tetragonal Bi$_3$O$_4$I (space group No. 123) by hybrid DFT (HSE06) => volume of the unit cell 153.2 Å³, number of formula units Z 1
tetragonal Ga$_6$ZrMg (space group No. 123) by DFT-PBEsol => volume of the unit cell 136.0 Å³, number of formula units Z 1
monoclinic Ni$_6$Pt$_2$PdMn$_3$ (space group No. 12) by SOGGA => volume of the unit cell 286.7 Å³, number of atoms in the cell 24
monoclinic Bi$_3$SbSeTe$_5$ (space group No. 8) by PET-OMAD-S (machine-learned potential) => volume of the unit cell (20 atoms) 643.6 Å³, volume per atom 32.18 Å³
trigonal Hg$_2$Cd$_3$MgTe$_6$ (space group No. 156) by DFT (LDA) => volume of the unit cell (Z = 1) 403.6 Å³
In4TeSe2S (space group Fmm2) by DFT (r2SCAN) => volume of the unit cell 931.1 Å³, number of formula units Z 4
rhombohedral Cd$_3$MgS$_2$Se$_2$ (space group No. 160) by MACE-MPA-0 (machine-learned potential) => volume of the unit cell (hexagonal axes) 658.0 Å³, number of formula units Z 3
hexagonal AlRhTi (space group No. 194) by hybrid DFT (HSE06) => volume of the unit cell (6 atoms) 87.15 Å³, volume per atom 14.53 Å³
Tl₂ZnSnO₆ (space group Ibca) by DFT (r2SCAN) => volume of the unit cell 1061 Å³, number of formula units Z 8
monoclinic AgBSe$_2$ (space group No. 5) by r2SCAN+rVV10 => volume of the unit cell (16 atoms) 299.8 Å³
orthorhombic Co$_2$Ge (space group No. 62) by DFT (r2SCAN) => volume of the unit cell (12 atoms) 136.1 Å³
monoclinic BiLaO$_4$ (space group No. 15) by hybrid DFT (HSE06) => volume of the unit cell (Z = 4) 353.0 Å³
tetragonal Ca$_4$SbAs (space group No. 123) by r2SCAN+SOC => volume of the unit cell 184.6 Å³, number of formula units Z 1, volume per atom 30.77 Å³
YV2Pd9 (space group P4/mmm) by DFT (r2SCAN) => volume of the unit cell 185.0 Å³, number of formula units Z 1, volume per atom 15.42 Å³
monoclinic Mo$_{10}$Rb$_3$O$_{30}$ (space group No. 12) by r2SCAN+U => volume of the unit cell (86 atoms) 1270 Å³
trigonal Al$_4$Fe$_3$Mn$_2$ (space group No. 164) by PET-OMat-S (machine-learned potential) => volume of the unit cell 112.9 Å³, number of atoms in the cell 9, volume per atom 12.55 Å³
Pb12Ti11TcO35Cl (space group P4mm) by DFT (r2SCAN) => volume of the unit cell (60 atoms) 835.8 Å³
rhombohedral BiCd$_2$Cl (space group No. 166) by DFT-PBE => volume of the unit cell (hexagonal axes) 350.9 Å³, number of formula units Z 3, volume per atom 29.24 Å³
tetragonal CuPtCo (space group No. 107) by PET-OMat-S (machine-learned potential) => volume of the unit cell 77.72 Å³, number of formula units Z 2
orthorhombic As$_2$O$_5$ by SCAN => volume of the unit cell (28 atoms) 340.2 Å³
orthorhombic In$_4$As$_3$Sb (space group No. 38) by DFT-PBE => volume of the unit cell 496.7 Å³, number of atoms in the cell 16
tetragonal CuAgPt (space group No. 107) by PET-OMAD-S (machine-learned potential) => volume of the unit cell 85.70 Å³, number of formula units Z 2
tetragonal Lu$_3$O$_4$Br (space group No. 123) by BLYP => volume of the unit cell 141.1 Å³, number of formula units Z 1
monoclinic Au$_2$Pt (space group No. 12) by DFT (r2SCAN) => volume of the unit cell (Z = 4) 200.8 Å³, volume per atom 16.73 Å³